DFT results

Calculations on AgAu2Sn in F-43m with GGA-PBEsol yield a conventional cell volume (Z = 4) of 296.8 Å³.

Calculations on Dy2EuGe4 in Cmcm with PBE+U yield a conventional cell volume of 654.9 Å³, a number of formula units Z of 4 and a volume per atom of 23.39 Å³.

With GGA-PBEsol, we obtain for MgPb4Se3S2 in Immm a conventional cell volume (20 atoms) of 514.8 Å³.

With rVV10, we obtain for Te2PtS6 in C2/m a conventional cell volume of 431.6 Å³ and a number of atoms in the cell of 18.

Calculations on TaNbW6 in Cmmm with GGA-PBEsol (remark: doubtful: it relaxed to a cell whose proportions differ from the given one's by over 8%) yield a conventional cell volume of 771.3 Å³ and a number of formula units Z of 6.

Calculations on MgCdSe2 in P6_3mc with PET-OMat-S (machine-learned potential) yield a conventional cell volume of 227.3 Å³, a number of formula units Z of 2 and a volume per atom of 28.41 Å³.

With GGA-PBEsol, we obtain for La2O2Te in I4/mmm a conventional cell volume of 215.8 Å³ and a number of atoms in the cell of 10.

With r²SCAN+D3(BJ), we obtain for Si2TiS3Se3 in P3m1 a conventional cell volume (Z = 1) of 179.4 Å³.

Calculations on PtTe in R-3m with r²SCAN+rVV10 yield a conventional cell volume (hexagonal axes) of 285.5 Å³, a number of atoms in the cell of 12 and a volume per atom of 23.79 Å³.

With r2SCAN meta-GGA, we obtain for Sc5SnTe5 in C2/m a conventional cell volume (Z = 2) of 606.2 Å³ and a volume per atom of 27.56 Å³.

With GGA-PBEsol, we obtain for Cu2ZnGeTe4 in Fmm2 a conventional cell volume (32 atoms) of 849.9 Å³.

Calculations on HfMoTe2S2 in P3m1 with GGA-PBEsol yield a conventional cell volume (Z = 1) of 144.2 Å³ and a volume per atom of 24.04 Å³.

With r²SCAN+rVV10, we obtain for HgTe in Pmmn a conventional cell volume (20 atoms) of 677.8 Å³.

With r2SCAN meta-GGA, we obtain for Rb2AsOF5 in I4mm a conventional cell volume (18 atoms) of 313.6 Å³.

Calculations on SrMgIn2 in Cmcm with r2SCAN meta-GGA yield a conventional cell volume of 452.3 Å³ and a number of formula units Z of 4.

With r2SCAN meta-GGA, we obtain for Mg2NiO3 in P-3m1 a conventional cell volume (6 atoms) of 55.26 Å³.